W$_4$Te$_7$S (Pm) ((001)-plane biaxial strain: +1.5%) was studied in r2SCAN+rVV10, where its D(E) averaged from about 0.4 eV below to about 0.4 eV above E$_F$ equals 0.256 states/eV per atom.
HfZrTiTe$_6$ (P3m1) was studied in rev-vdW-DF2, where its D(E) averaged from about 0.4 eV below to about 0.4 eV above E$_F$ equals 0.387 states/eV per atom.
The point defect Pt$_{\mathrm{Rh}}$ (site 3 of 3) in Ru$_5$Rh$_3$Co$_4$ (P3m1) (16.7% Pt substitution) was studied in r2SCAN+rVV10, where its D(E) averaged from about 0.4 eV below to about 0.4 eV above E$_F$ equals 0.957 states/eV per atom, its near-E$_F$ spin polarization equals -15.06 %, its total spin moment per cell equals 15.46 μB and its maximum local spin moment equals 2.053 μB.
Within r2SCAN+D3(BJ), Pt3PdTe8 (R-3m) is found to have a D(E) averaged from about 0.4 eV below to about 0.4 eV above E$_F$ of 0.320 states/eV per atom.
Within OFR2, fluorite-type AuIn$_2$ is found to have a D(E) averaged from about 0.4 eV below to about 0.4 eV above E$_F$ of 0.332 states/eV per atom.
A neutral vanadium-on-Ru antisite (site 1 of 3) in V$_2$Ru$_3$Ir$_3$ (Pm) (32-atom host supercell) was studied in SCAN+rVV10, where its D(E) averaged from about 0.4 eV below to about 0.4 eV above E$_F$ equals 0.851 states/eV per atom.
IrPtCuAl (F$\bar{4}$3m) was studied in HSE06 hybrid DFT (remark: doubtful), where its D(E) averaged from about 0.4 eV below to about 0.4 eV above E$_F$ equals 0.247 states/eV per atom.
Mn substituting for Fe in FeIrO4 (I41md) (1 in 4) was studied in r2SCAN meta-GGA (remark: doubtful), where its D(E) averaged from about 0.4 eV below to about 0.4 eV above E$_F$ equals 0.348 states/eV per atom and its total spin moment per cell equals 1.515 μB.
The point defect Ta$_{\mathrm{Ti}}$ (q = 0) (site 2 of 3) in Ti$_5$TaC$_5$ (P$\bar{1}$) (33-atom host supercell) was studied in r2SCAN meta-GGA (remark: doubtful: the average over energy may be far from the value at the Fermi level itself, and can even change the other way), where its D(E) averaged from about 0.4 eV below to about 0.4 eV above E$_F$ equals 0.349 states/eV per atom.
Within r2SCAN meta-GGA, the point defect Zn$_{\mathrm{Sc}}$ (q = 0) (next to 4 Al, 3 Pd and 1 Zn) in Sc$_4$PdZnAl$_2$ (R$\bar{3}$m) (32-atom host supercell) is found to have a D(E) averaged from about 0.4 eV below to about 0.4 eV above E$_F$ of 0.565 states/eV per atom.
CaNiRuGe2 (I-4m2) was studied in r2SCAN meta-GGA, where its D(E) averaged from about 0.4 eV below to about 0.4 eV above E$_F$ equals 0.399 states/eV per atom.
Within DFT (PBEsol), ZrTiIr4Cu2 (P4/mmm) is found to have a D(E) averaged from about 0.4 eV below to about 0.4 eV above E$_F$ of 0.711 states/eV per atom.
Within r2SCAN meta-GGA, VHf$_2$Se$_4$S$_2$ (C2/m) is found to have a D(E) averaged from about 0.4 eV below to about 0.4 eV above E$_F$ of 0.358 states/eV per atom, a near-E$_F$ spin polarization of 70.49 % and a maximum local spin moment of 1.372 μB.
Within N12, CaAuZn$_2$Sn (Fmm2) is found to have a D(E) averaged from about 0.4 eV below to about 0.4 eV above E$_F$ of 0.417 states/eV per atom.
LaZnAl (C2/m) was studied in DFT (PBEsol), where its D(E) averaged from about 0.4 eV below to about 0.4 eV above E$_F$ equals 0.593 states/eV per atom.
paramontroseite vanadium(IV) oxide (Pnma) was studied in r2SCAN meta-GGA, where its D(E) averaged from about 0.4 eV below to about 0.4 eV above E$_F$ equals 0.414 states/eV per atom, its near-E$_F$ spin polarization equals 99.93 % and its maximum local spin moment equals 0.920 μB.
Ge3Si2C (P3m1) was studied in r2SCAN meta-GGA, where its D(E) averaged from about 0.4 eV below to about 0.4 eV above E$_F$ equals 0.109 states/eV per atom.
The point defect V$_{\mathrm{Ag}}$ (q = 0) (site 3 of 3) in Ag$_3$CuIn$_8$ (P422) (24-atom host supercell) was studied in DFT (PBEsol), where its D(E) averaged from about 0.4 eV below to about 0.4 eV above E$_F$ equals 0.400 states/eV per atom.
Within vdW-DF, AgCu$_3$ (C2/m) is found to have a D(E) averaged from about 0.4 eV below to about 0.4 eV above E$_F$ of 0.296 states/eV per atom.
Within TM, La2HfRuAs2O2 (P-4m2) is found to have a D(E) averaged from about 0.4 eV below to about 0.4 eV above E$_F$ of 0.270 states/eV per atom.
Within r2SCAN+D3(BJ), TaSeS (Cm) is found to have a D(E) averaged from about 0.4 eV below to about 0.4 eV above E$_F$ of 0.456 states/eV per atom.
Within vdW-DF-C09, ZrNbCu2Sn4 (Cm) is found to have a D(E) averaged from about 0.4 eV below to about 0.4 eV above E$_F$ of 0.341 states/eV per atom.
Zr$_4$Co$_5$Ag$_3$Sn$_4$ (P$\bar{4}$3m) was studied in r2SCAN meta-GGA, where its D(E) averaged from about 0.4 eV below to about 0.4 eV above E$_F$ equals 0.418 states/eV per atom, its near-E$_F$ spin polarization equals -36.97 % and its maximum local spin moment equals 1.499 μB.
TaVTi$_2$Se$_8$ (P$\bar{1}$) was studied in SCAN+rVV10, where its D(E) averaged from about 0.4 eV below to about 0.4 eV above E$_F$ equals 0.405 states/eV per atom, its near-E$_F$ spin polarization equals 55.46 % and its maximum local spin moment equals 1.737 μB.